Ir₂RaGe₂ [I4/mmm, No. 139]; r2SCAN+rVV10; unit cell volume: 220.6 Å³; number of atoms in the cell: 10; volume per atom: 22.06 Å³
Mn₆Te₅S [R3, No. 146]; HISS; unit cell volume (hexagonal axes): 868.7 Å³; number of atoms in the cell: 36; volume per atom: 24.13 Å³
PbAu₂Sb [P4/mmm, No. 123]; DFT-PBEsol; volume of the unit cell (Z = 1): 94.65 Å³
LaPrHo2Sb2Se2 [I4/mmm]; DFT-PBEsol; volume of the conventional unit cell (Z = 2): 443.2 Å³
Sn2SiS4 [C2/c]; r2SCAN+rVV10; unit cell volume: 728.8 Å³; number of atoms in the cell: 28
Zn₃Mg₂Ge₄As₉ [C2, No. 5]; DFT-r2SCAN; unit-cell volume (Z = 2): 842.8 Å³; volume per atom: 23.41 Å³
GaSeF [C2/m, No. 12]; SevenNet-0+D3(BJ) (machine-learned potential); unit cell volume (12 atoms): 242.2 Å³
Ti₃HfC₂N₂ [R3̄m, No. 166]; DFT-HSE06; cell volume (hexagonal axes): 246.5 Å³; number of atoms in the cell: 24
ZnBa₂Te₂F₂ [P4̄m2, No. 115]; DFT-r2SCAN; unit cell volume: 187.8 Å³; number of atoms in the cell: 7
B1 InN; optB88-vdW; cell volume V: 106.0 Å³; number of formula units Z: 4
Sn2PtTe3S2Se [P3m1]; PBE+D3(BJ); conventional cell volume: 219.4 Å³; number of atoms in the cell: 9
FeYb₂SbO₇ [Imma, No. 74]; r2SCAN+U; cell volume: 524.0 Å³; number of atoms in the cell: 44
ScCaAs [I4/mmm, No. 139]; DFT-r2SCAN; cell volume V: 285.6 Å³; number of atoms in the cell: 12
VLiK₂O₄ [P2₁/m, No. 11]; DFT-r2SCAN; cell volume V: 234.1 Å³; number of atoms in the cell: 16
Sn₂ZnMgSb₄ [I4̄, No. 82]; r2SCAN+rVV10; unit cell volume: 522.6 Å³; number of atoms in the cell: 16
CuPbO₃ [Cc, No. 9]; DFT-r2SCAN; unit cell volume: 241.4 Å³; number of atoms in the cell: 20